Calculated properties

Q: What does r2SCAN with independent particles and HSE06's gap, where absorption reaches 1 per μm give for Rb₆Na₂Sb₂S₉ (No. 164) (remark: 1.27 eV above the gap)?
A: The photon energy at which the absorption coefficient reaches 1 μm⁻¹ is 3.29 eV.

Q: What does r2SCAN with independent particles and G0W0's gap, where absorption reaches 1 per μm give for Ge₂TeSe (No. 166) (gap: G0W0, wavelength: 1064, thickness: 500) (remark: by direct transitions alone, 0.44 eV above the indirect gap)?
A: The photon energy at which the absorption coefficient reaches 1 μm⁻¹ is 0.92 eV.

Q: What does an independent-particle absorption spectrum (r2SCAN+D4, shifted to HSE06's gap) give for UOCl₄ (No. 87) (remark: by direct transitions alone, 0.19 eV above the indirect gap)?
A: The photon energy at which the absorption coefficient reaches 1 μm⁻¹ is 3.09 eV.

Q: What does r2SCAN+rVV10 with independent particles and HSE06's gap, where absorption reaches 1 per μm give for Li₂Sn₂Te₃ (No. 166)?
A: The photon energy at which the absorption coefficient reaches 1 μm⁻¹ is 1.26 eV.

Q: What does r2SCAN+rVV10 with independent particles and HSE06's gap, where absorption reaches 1 per μm give for BaTe₂O₆ (No. 149) (remark: by direct transitions alone, 0.41 eV above the indirect gap)?
A: The photon energy at which the absorption coefficient reaches 1 μm⁻¹ is 3.74 eV.

Task: estimate the r2SCAN with independent particles and HSE06's gap, where absorption reaches 1 per μm result for B8S15 (Cm) (remark: by direct transitions alone, 0.09 eV above the indirect gap).
Answer: photon energy at which the absorption coefficient reaches 1 μm⁻¹ 3.44 eV

Q: What does r2SCAN with independent particles and HSE06's gap, where absorption reaches 1 per μm give for AgMoO₂(AsO₄) (No. 62) (remark: by direct transitions alone, 0.22 eV above the indirect gap)?
A: The photon energy at which the absorption coefficient reaches 1 μm⁻¹ is 3.39 eV.

Q: What does r2SCAN+rVV10 with independent particles and HSE06's gap, where absorption reaches 1 per μm give for LiCaTeI (No. 123)?
A: The photon energy at which the absorption coefficient reaches 1 μm⁻¹ is 3.01 eV.

Q: What does r2SCAN+rVV10 with independent particles and HSE06's gap, where absorption reaches 1 per μm give for IrReAs2Te2 (P21) (gap: HSE06, wavelength: 589, thickness: 500) (remark: by direct transitions alone, 0.33 eV above the indirect gap)?
A: The photon energy at which the absorption coefficient reaches 1 μm⁻¹ is 1.27 eV.

Task: estimate the r2SCAN+rVV10 with independent particles and HSE06's gap, where absorption reaches 1 per μm result for HfTiN2Cl2 (P21/m) (gap: HSE06, wavelength: 450, thickness: 500).
Answer: photon energy at which the absorption coefficient reaches 1 μm⁻¹ 2.08 eV

Task: estimate the r2SCAN with independent particles and r2SCAN's gap, where absorption reaches 1 per μm result for HgHfF₆ (No. 148) (gap: own, wavelength: 589, thickness: 500) (remark: by direct transitions alone, 0.56 eV above the indirect gap).
Answer: photon energy at which the absorption coefficient reaches 1 μm⁻¹ 4.77 eV

Task: estimate the r2SCAN with independent particles and G0W0's gap, where absorption reaches 1 per μm result for Tc₅ZnGa₃Si₆ (No. 1) (gap: G0W0, wavelength: 589, thickness: 500).
Answer: photon energy at which the absorption coefficient reaches 1 μm⁻¹ 0.73 eV

Q: What does r2SCAN with independent particles and HSE06's gap, where absorption reaches 1 per μm give for MgBe₂As₂ (No. 164) (remark: by direct transitions alone, 2.41 eV above the indirect gap)?
A: The photon energy at which the absorption coefficient reaches 1 μm⁻¹ is 3.37 eV.

Q: What does r2SCAN with independent particles and HSE06's gap, where absorption reaches 1 per μm give for MgTi5Sb2O16 (Cmmm) (remark: 0.57 eV above the gap)?
A: The photon energy at which the absorption coefficient reaches 1 μm⁻¹ is 4.05 eV.

Task: estimate the Independent particles on r2SCAN's bands result for In2GaP3 (Imm2) (gap: name G₀W₀ from r²SCAN gap 1.662 direct_gap 1.662, wavelength: 589).
Answer: photon energy at which the absorption coefficient reaches 1 μm⁻¹ 1.76 eV and long-wavelength refractive index (IPA) 3.01

Q: What does r2SCAN with independent particles and HSE06's gap, where absorption reaches 1 per μm give for TiSb₂O₅ (No. 60)?
A: The photon energy at which the absorption coefficient reaches 1 μm⁻¹ is 2.04 eV.

Q: What does r2SCAN+rVV10 with independent particles and r2SCAN+rVV10's gap, where absorption reaches 1 per μm give for HfSiTe₄ (No. 12) (remark: by direct transitions alone, 0.23 eV above the indirect gap)?
A: The photon energy at which the absorption coefficient reaches 1 μm⁻¹ is 0.69 eV.

Task: estimate the r2SCAN with independent particles and G0W0's gap, where absorption reaches 1 per μm result for Sr₂FeH₆ (No. 225) (gap: G0W0, wavelength: 589, thickness: 500) (remark: by direct transitions alone, 0.46 eV above the indirect gap).
Answer: photon energy at which the absorption coefficient reaches 1 μm⁻¹ 3.34 eV